Within HSE06, Fr3NbF7 (Cm) is found to have a maximum absolute local magnetic moment on Nb (atomic-sphere integration) of 0.52 μB.